Computed values

With r2SCAN meta-GGA, we obtain for GdTeI6 (space group P1) a cell volume (16 atoms) of 746.7 Å³ and a volume per atom of 46.67 Å³. Calculations on NaCuH2O2 (space group Pccm) with GGA-PBE yield a cell volume of 117.7 Å³ and a number of formula units Z of 2. Calculations on RhCo3Ni2Pt6 (space group I4/mmm) with MACE-MPA-0 (machine-learned potential) yield a cell volume of 330.9 Å³ and a number of atoms in the cell of 24. Calculations on In2AlGaN3As (space group Cm) with GGA-PBEsol yield a cell volume of 250.5 Å³ and a number of formula units Z of 2. Calculations on Cu2BeZn (space group P4/mmm) with r2SCAN meta-GGA yield a cell volume (Z = 1) of 43.92 Å³ and a volume per atom of 10.98 Å³. With PBE0, we obtain for Pt2Al3 (space group P-3m1) a cell volume (Z = 1) of 79.65 Å³. Calculations on BaPt2GeSi (space group P4/nmm) with r2SCAN meta-GGA yield a cell volume (10 atoms) of 201.5 Å³ and a volume per atom of 20.15 Å³. Calculations on NaPd (space group R-3m) with r2SCAN meta-GGA yield a cell volume (hexagonal axes) of 238.1 Å³, a number of atoms in the cell of 12 and a volume per atom of 19.84 Å³. With rev-vdW-DF2, we obtain for AlBAs2 (space group C2/m) a cell volume of 294.9 Å³ and a number of atoms in the cell of 16. With GGA-PBE, we obtain for TaVO5 (space group Pmn21) a cell volume of 184.9 Å³ and a number of formula units Z of 2. With GGA-PBE, we obtain for B2 ZrOs a cell volume of 35.34 Å³, a number of atoms in the cell of 2 and a volume per atom of 17.67 Å³. Calculations on Y3Rh4In (space group R-3m) with r2SCAN meta-GGA yield a cell volume (hexagonal axes, 24 atoms) of 455.0 Å³. Calculations on Ti3Mo2Si3C8 (space group P3m1) with r2SCAN meta-GGA yield a cell volume of 192.0 Å³ and a number of atoms in the cell of 16. Calculations on Sr3P4O13 (space group P-1) with r2SCAN meta-GGA yield a cell volume of 540.0 Å³ and a number of atoms in the cell of 40. Calculations on NiCu (space group P-6m2) with GGA-PBE yield a cell volume (Z = 1) of 22.62 Å³. With r2SCAN meta-GGA, we obtain for NbRu5RhAl5 (space group I-4m2) a cell volume (24 atoms) of 328.2 Å³ and a volume per atom of 13.68 Å³. Calculations on MnFeNiO4 (space group Imma) with GGA-PBEsol yield a cell volume of 275.7 Å³ and a number of atoms in the cell of 28. Calculations on Ta5Te2 (space group I4/mmm) with rev-vdW-DF2 yield a cell volume (14 atoms) of 295.7 Å³. With SevenNet-l3i5 (machine-learned potential), we obtain for Bi2O2Se (space group I4/mmm) a cell volume (Z = 2) of 190.9 Å³. With PET-OMat-S (machine-learned potential), we obtain for ZrNiAuAl (space group P-3m1) a cell volume of 134.1 Å³ and a number of atoms in the cell of 8. With r2SCAN meta-GGA, we obtain for HfTaRu2 (space group Fm-3m) a cell volume of 259.7 Å³, a number of atoms in the cell of 16 and a volume per atom of 16.23 Å³. Calculations on Mo2O5 (space group C2/c) with r2SCAN+U yield a cell volume (Z = 4) of 323.7 Å³ and a volume per atom of 11.56 Å³. With r2SCAN meta-GGA, we obtain for Nb2O5 (space group P2/m) a cell volume (7 atoms) of 96.64 Å³. With r2SCAN+rVV10, we obtain for CdAl4P4Se (space group R3m) a cell volume (hexagonal axes, Z = 3) of 650.4 Å³. With r2SCAN+rVV10, we obtain for CaCuOI2 (space group P-3m1) a cell volume of 253.2 Å³, a number of atoms in the cell of 10 and a volume per atom of 25.32 Å³. With r2SCAN meta-GGA, we obtain for Sc3SeS2 (space group P-3m1) a cell volume (6 atoms) of 111.2 Å³. Calculations on AuCu3Sn4 (space group C2/m) with PET-OMat-S (machine-learned potential) yield a cell volume of 329.8 Å³, a number of formula units Z of 2 and a volume per atom of 20.61 Å³. Calculations on CsLiCaCl4 (space group P21/m) with r2SCAN+rVV10 yield a cell volume of 380.8 Å³ and a number of atoms in the cell of 14. With PET-OMat-S (machine-learned potential), we obtain for PtNiSi2 (space group Pmn21) a cell volume (Z = 2) of 110.6 Å³. With optB86b-vdW, we obtain for RbBO2 (space group R-3c) a cell volume (hexagonal axes, 72 atoms) of 1145 Å³. With r2SCAN meta-GGA, we obtain for SrPb2SnTe4 (space group P4/mmm) a cell volume (Z = 1) of 281.4 Å³. Calculations on CuAg4Sn (space group C2/m) with BEEF-vdW yield a cell volume of 223.7 Å³, a number of formula units Z of 2 and a volume per atom of 18.64 Å³.